cesium lithium tungstate (CsLiWO$_4$) (#82); PBE0; conventional cell volume 311.7 Å³; number of formula units Z 2
MnIr$_5$ (#10); optPBE-vdW; conventional cell volume 85.93 Å³; number of atoms in the cell 6
U$_2$Co$_2$Sn (#127); MS0 (remark: doubtful); conventional cell volume (Z = 2) 175.3 Å³; volume per atom 17.53 Å³
Li$_4$PdH$_2$F$_2$ (#139); r2SCAN; conventional cell volume (Z = 2) 160.7 Å³
Nb$_2$CAs MAX phase; AM05; conventional cell volume 112.9 Å³; number of formula units Z 2
NbFe6Ge4Si2 (P6/mmm); r2SCAN (remark: doubtful: this method may have relaxed the cell to another structure than the given one); conventional cell volume 172.5 Å³; number of formula units Z 1
YCsCl2Br2 (No. 160); PBEsol; conventional cell volume (hexagonal axes, 18 atoms) 595.0 Å³
Sr$_2$AuSb (#225); SOGGA; conventional cell volume (Z = 4) 463.9 Å³; volume per atom 28.99 Å³
TaCo$_2$ (#227); MS0 (remark: doubtful); conventional cell volume (24 atoms) 303.5 Å³
Ru$_5$RhPt$_2$ (#156); r2SCAN; conventional cell volume (Z = 1) 112.1 Å³
LiBC (P-6m2); LDA; conventional cell volume 22.50 Å³; number of formula units Z 1
TaW$_2$ (#11); r2SCAN+rVV10; conventional cell volume (6 atoms) 98.16 Å³
Ca$_2$Au$_3$P (#166); MS0; conventional cell volume (hexagonal axes) 361.0 Å³; number of formula units Z 3; volume per atom 20.05 Å³
Pt$_4$P$_7$Sb (#146); MACE-MPA-0 (machine-learned potential); conventional cell volume (hexagonal axes) 605.7 Å³; number of formula units Z 3
FeS (P63/mmc); r2SCAN (remark: doubtful: a missing or small moment may come from starting with too little spin, or none); conventional cell volume (Z = 2) 49.40 Å³
BaZn$_2$ (#74); r2SCAN; conventional cell volume (12 atoms) 308.4 Å³
hexagonal LaH$_3$O$_3$ (#176); PBEsol; conventional cell volume 137.5 Å³; number of atoms in the cell 14
WMoCrN$_3$ (#155); PBEsol; conventional cell volume (hexagonal axes, 36 atoms) 338.8 Å³; volume per atom 9.410 Å³
Al2Se3 (Cc); r2SCAN; conventional cell volume (Z = 4) 506.2 Å³
MnCuAuGa (F-43m); r2SCAN; conventional cell volume (16 atoms) 236.5 Å³; volume per atom 14.78 Å³
FrCsKLaI$_6$ (#216); PBEsol; conventional cell volume (40 atoms) 2083 Å³
PdAs2 (Pa-3); r2SCAN; conventional cell volume (Z = 4) 219.1 Å³; volume per atom 18.26 Å³
Ce$_2$SbO$_2$ (#139); r2SCAN; conventional cell volume 205.8 Å³; number of formula units Z 2
Si3Ge2C (Cmc21); HSE06; conventional cell volume 400.4 Å³; number of formula units Z 4